Computed values

Task: estimate the r2SCAN meta-GGA result for Sc2Cr3Si4 (P41212, No. 92).
Answer: 3d-projected electron count per Sc site in the occupied bands 2.0, occupied Sc 3d band centre relative to EF -2.43 eV, 3d-projected electron count per Cr site in the occupied bands 5.3, occupied Cr 3d band centre relative to EF -2.02 eV, 3p-projected electron count per Si site in the occupied bands 3.0 and occupied Si 3p band centre relative to EF -3.54 eV

Q: What does r²SCAN with spin–orbit coupling give for C9H11IO3 (P-1, No. 2)?
A: The valence-band spin splitting is 0.00 meV, the valence-band spin-splitting coefficient α is 0.00 eV Å, the spin-splitting energy ΔE (CB) is 0.00 meV and the conduction band spin splitting parameter αc is 0.00 eV Å.

Task: estimate the r²SCAN+rVV10 result for C13H11BrN2O3S (P21, No. 4).
Answer: 2p-projected electron count per N site in the occupied bands 3.8, band center ε_2p − E_VBM of occupied N states -4.81 eV, 3p-projected electron count per S site in the occupied bands 1.5, band center ε_3p − E_VBM of occupied S states -7.53 eV, 4p-projected electron count per Br site in the occupied bands 5.0 and band center ε_4p − E_VBM of occupied Br states -2.77 eV

Task: estimate the HSE06 hybrid DFT result for diffusion of interstitial Pt in α-quartz germania (2+ charge state).
Answer: migration barrier along [0 0 1] 1.11 eV